Q: What does r2SCAN+rVV10 give for Tl(0001) in contact with Sr-ended orthorhombic perovskite-structured SrSnO3(010) (remark: this method failed a lab check: a work of adhesion's change between two substrates)?
A: The ideal work of separation (W_sep) is 0.620 J/m2, the work of adhesion W_ad (at most 2γ_metal) is 0.623 J/m2 and the contact angle θ is 70.8 °.

Task: estimate the r²SCAN result for the (100) surface of KMgPO4 [Pna21] (another cut) (remark: may be polar).
Answer: surface energy γ 1.2 J/m2

Task: estimate the r²SCAN result for AgCrHfS4 [P2/m, monoclinic].
Answer: net spin moment 0.0 μB/atom

Task: estimate the r²SCAN result for O4Rb2SbTl [I-4, tetragonal].
Answer: E_hull 79 meV atom⁻¹, cohesive energy 3.63 eV atom⁻¹, ρ_calc 5.20 g cm⁻³ and formation energy with SOC -1.418 eV atom⁻¹

Q: What does r2SCAN+rVV10 give for AsGeLa4Te2 [P2/m, monoclinic]?
A: The bulk modulus B is 62 GPa.

Task: estimate the r2SCAN+rVV10 result for Br6CsNbTl [C2/c, monoclinic].
Answer: shortest Nb–Br distance 2.57 angstrom, shortest Tl–Br distance 3.15 angstrom and shortest Cs–Br distance 3.50 angstrom

Task: estimate the r²SCAN result for Ga8Ir3La3 [Immm, orthorhombic].
Answer: worst-axis ρ_0λ 36.5 ×10⁻¹⁶ Ω m²

Q: What does r2SCAN+rVV10 give for Cl6HOsTl [Cm, monoclinic]?
A: The V_zz at the Tl nucleus is -0.68 ×10²¹ V/m², the V_zz at the H nucleus is 0.73 ×10²¹ V/m², the asymmetry parameter of the electric field gradient at H is 0.22, the magnitude of the H quadrupole coupling constant is 0.050 MHz and the highest pure quadrupole resonance frequency of hydrogen is 0.041 MHz.

Q: What does r2SCAN+rVV10 with HSE06 band edges give for substitutional phosphorus on the selenium site (P_Se) in monoclinic arsenic selenide [P2_1/c, monoclinic] (Wyck. 4e, frac. coords [0.13, 0.62, 0.6]) (remark: further charges may be stable)?
A: The (+/-) CTL above the VBM is 0.84 eV and the (+/-) CTL below the CBM is 1.16 eV.

Q: What does PBEsol give for ordered Cd0.25Zn0.75Te(010) [Cm, monoclinic] (t_film = 8.7 Å)?
A: The conduction band minimum below the vacuum level is 3.5 eV.

Q: What does r2SCAN+rVV10 give for Sc4GeTe4 [C2/m]?
A: The elastic modulus c11 is 90.3 GPa, the elastic modulus c12 is 33.7 GPa, the elastic modulus c13 is 24.6 GPa, the elastic modulus c22 is 104 GPa, the elastic modulus c23 is 20.6 GPa and the elastic modulus c33 is 112 GPa.

Q: What does BEEF-vdW give for ditungsten nitride (W2N) [P6_3/mmc, hexagonal] (ε_biax = +4.5% in the (10-10) plane)?
A: The softest optical mode frequency at q = 0 (negative if unstable) is 45.14 1/cm.